compound	symmetry	method	result
Mn3CoB4	Pm	r2SCAN meta-GGA	cell volume V 65.36 Å³; number of atoms in the cell 8; volume per atom 8.170 Å³
RuTiBiO₆	P312, trigonal	r2SCAN meta-GGA	cell volume V (Z = 1) 113.9 Å³
SnSr₂I₆	C2/m, monoclinic	HSE06+D3(BJ)	cell volume V (18 atoms) 752.0 Å³
WMoLa₂N₆	Pm, monoclinic	DFT (PBEsol)	cell volume V 127.3 Å³; number of formula units Z 1
MnGa	Pm-3m	PET-OMat-S (machine-learned potential)	cell volume V 26.88 Å³; number of formula units Z 1; volume per atom 13.44 Å³
Ni₅LiO₅F	P4/mmm, tetragonal	r2SCAN+U	cell volume V (Z = 1) 108.7 Å³; volume per atom 9.060 Å³
W₅Ta₃	Pmmm, orthorhombic	PET-OMat-S (machine-learned potential)	cell volume V (Z = 1) 134.7 Å³
Hf2SiGe	Pmmm	MACE-MPA-0 (machine-learned potential)	cell volume V (4 atoms) 73.82 Å³
CSi₃	P4̄m2, tetragonal	DFT (PBEsol)	cell volume V (4 atoms) 58.31 Å³
Zn₂BeMgSe₄	C2, monoclinic	DFT (PBEsol)	cell volume V 348.2 Å³; number of atoms in the cell 16; volume per atom 21.76 Å³
Ga₂MgO₄	Pnma, orthorhombic	SevenNet-0 (machine-learned potential)	cell volume V (28 atoms) 275.2 Å³
Al₅Ni₄Ta	P4/mmm, tetragonal	r2SCAN meta-GGA	cell volume V (10 atoms) 126.6 Å³; volume per atom 12.66 Å³
Bi₂Ca₅SrBaSiO₆	Fmm2, orthorhombic	r2SCAN meta-GGA	cell volume V (Z = 4) 1332 Å³; volume per atom 20.82 Å³
BaHgSe2	Pmc21	DFT (PBEsol)	cell volume V 484.5 Å³; number of formula units Z 4; volume per atom 30.28 Å³
LaPd5	P6/mmm	DFT-LDA	cell volume V (6 atoms) 104.8 Å³
Zr₂GeO₆	Immm, orthorhombic	SevenNet-l3i5 (machine-learned potential)	cell volume V 193.9 Å³; number of atoms in the cell 18
Ni₉PtFeMn	P4mm, tetragonal	SevenNet-l3i5 (machine-learned potential)	cell volume V 136.3 Å³; number of formula units Z 1
Hg8SeS4Te3	Cmm2	DFT (PBEsol)	cell volume V (32 atoms) 814.1 Å³
Mn2TiO4	P4322	r2SCAN+U	cell volume V 326.8 Å³; number of atoms in the cell 28
MnPt₂Co₂Fe₅	P4/mmm, tetragonal	PET-OMat-S (machine-learned potential)	cell volume V 124.2 Å³; number of atoms in the cell 10
CuNiIrBa	R3m, rhombohedral	r2SCAN meta-GGA	cell volume V (hexagonal axes, 12 atoms) 251.7 Å³
C₁₀H₉Cl₃IO₄S₄	P1̄, triclinic	r2SCAN+rVV10	cell volume V (62 atoms) 837.6 Å³
MoZr₂Ca	P4/mmm, tetragonal	TM	cell volume V (4 atoms) 98.34 Å³
HfO₂	P4₂/nmc, tetragonal	DFT (PBE)	cell volume V 67.34 Å³; number of atoms in the cell 6
CsBTeS	C2/m	r2SCAN+rVV10	cell volume V (16 atoms) 556.0 Å³; volume per atom 34.75 Å³
MoGeSi	I4mm	BEEF-vdW	cell volume V (6 atoms) 86.78 Å³
HgCuAgSiS₄	I4̄, tetragonal	r2SCAN meta-GGA	cell volume V (16 atoms) 331.0 Å³
InAlCdS₄	I4̄, tetragonal	BLYP	cell volume V (Z = 2) 394.3 Å³; volume per atom 28.16 Å³
Sn₂PdAg	P4/mmm, tetragonal	BLYP	cell volume V 92.80 Å³; number of atoms in the cell 4
FeNiCs₃O₄	Cmcm, orthorhombic	PBE+U	cell volume V 781.6 Å³; number of formula units Z 4
Ni₃Fe₈Si₅	Pm3̄m, cubic	DFT (PBE)	cell volume V (Z = 1) 170.4 Å³
NbHfSr₂O₆	C2/m, monoclinic	r2SCAN meta-GGA	cell volume V (Z = 2) 268.2 Å³